Calculated properties

crystal & symmetry & method & elastic shear modulus [GPa] & tensile modulus [GPa] & transverse contraction ratio & crystal density [g/cc] & bulk modulus −V(∂P/∂V) [GPa] & elastic anisotropy (universal index) \\
\hline
tetragonal barium thioaluminate & P4/nbm & r2SCAN+rVV10 & 22.2 & 55.7 & 0.26 & 3.01 & 37.1 & 0.57 \\